TiVS4 in P2/m, no. 10 by PBEsol+DMFT -> electronic specific heat coefficient 15.300 mJ/(mol K²)